First-principles data

- TlAgGeTe3 (space group Cc): r2SCAN net moment 0.0 μB per atom
- Zr4Mn3Fe3Co2 (space group Amm2): r2SCAN net moment 1.2 μB per atom
- GaBr (space group Cmcm): r2SCAN+D4 net moment 0.0 μB per atom
- clinopyroxene manganese metagermanate, spins ferromagnetic: HLE17 net moment 1.0 μB per atom